## BaZnOTe [P6_3mc]
r²SCAN results
cell volume (Z = 2): 207.2 Å³

## SnCdGe2N4 [Cm]
MACE-MPA-0+D3(BJ) (machine-learned potential) results
unit cell volume: 219.2 Å³
number of formula units Z: 2

## CaPt2ZnSn [P4/nmm]
PET-OMat-S (machine-learned potential) results
cell volume: 207.5 Å³
number of formula units Z: 2
volume per atom: 20.75 Å³

## Ti8Al2C3N3 [P-3m1]
GGA-PBEsol results
unit cell volume: 183.8 Å³
number of formula units Z: 1

## Ga2AsCl [Pmn2_1]
MACE-MPA-0 (machine-learned potential) results
remark: doubtful: it relaxed to a cell whose proportions differ from the given one's by over 8%
unit cell volume (8 atoms): 232.0 Å³

## YSc3Rh4Te4 [P-43m]
MACE-MPA-0+D3(BJ) (machine-learned potential) results
unit-cell volume (Z = 1): 248.5 Å³

## CaCoH3 [Pm-3m]
r²SCAN results
volume of the conventional unit cell (5 atoms): 44.40 Å³

## Ag5Te4 [I4/m]
r2SCAN+rVV10 results
volume of the conventional unit cell: 428.2 Å³
number of formula units Z: 2